Calculated properties

Crystal; Space group; Case; Theory; Average phonon linewidth-to-frequency ratio at 300 K from the Boltzmann transport equation with a machine-learned interatomic potential [%]
Cs2BaSnTe4 (cesium barium tin telluride); P2_12_12_1; temperature: 300; Boltzmann equation in PET-MAD, on a structure that the potential relaxed and DFT didn't; 11.23